Computed values

| Compound | Symmetry | Method | Remark | Result |
|---|---|---|---|---|
| CdZnTe2 (cadmium zinc telluride) | P-4m2, No. 115 | revPBE+D3(BJ) | - | conventional cell volume 123.3 Å³; number of formula units Z 1; volume per atom 30.83 Å³ |
| TiClI3 | P63mc, No. 186 | r2SCAN+D3(BJ) | doubtful: two programs disagree under rev-vdW-DF2 | conventional cell volume 411.2 Å³; number of formula units Z 2 |
| Cu-Al compound CuAl | Pm-3m, No. 221 | PBEsol | - | conventional cell volume 25.71 Å³; number of formula units Z 1; volume per atom 12.85 Å³ |
| Y2SnC (yttrium tin carbide) | R-3m, No. 166 | r2SCAN | - | conventional cell volume (hexagonal axes) 269.8 Å³; number of atoms in the cell 12 |
| Ta2Ti2CN | P3m1 | SOGGA | - | conventional cell volume (Z = 1) 77.23 Å³; volume per atom 12.87 Å³ |
| AlGaB2N4 | Cm, No. 8 | PET-MAD-S 1.6 (machine-learned potential) | - | conventional cell volume 130.4 Å³; number of formula units Z 2; volume per atom 8.151 Å³ |
| GdRbSeS | P2/m, No. 10 | r2SCAN0 | - | conventional cell volume (8 atoms) 237.6 Å³ |
| RhCu4Al3 | P3m1 | MACE-MPA-0 (machine-learned potential) | - | conventional cell volume 108.4 Å³; number of atoms in the cell 8; volume per atom 13.54 Å³ |